Simulation summary

| compound | symmetry | theory | conventional cell volume [Å³] | number of atoms in the cell |
|---|---|---|---|---|
| NaAg3TiSe4 | P-43m | GGA-PBEsol | 232.9 | 9 |